First-principles data

Calculations on VCaNaO4 in Cmcm (temp. 300 K) with r2SCAN meta-GGA yield a lattice heat conductivity of 2.8 W/(m·K), a phonon thermal conductivity of the isotopically pure crystal of 2.9 W/(m·K), a lattice thermal conductivity at a grain size of 100 nm of 2.5 W/(m·K), a thermal diffusivity of the lattice of 1.2 mm²/s, an isochoric heat capacity per unit volume of 2.31 MJ/(m³ K) and a heat-capacity-weighted mean anharmonic linewidth relative to frequency (%) of 5.3. With r2SCAN+U, we obtain for FeCo2GeO6 in R3 (temp. 600 K) a phononic part of the thermal conductivity for heat flow along the crystallographic a axis of 7.4 W/(m·K), a lattice contribution to the b-axis thermal conductivity of 7.4 W/(m·K) and a lattice thermal conductivity κl in the c direction of 6.2 W/(m·K).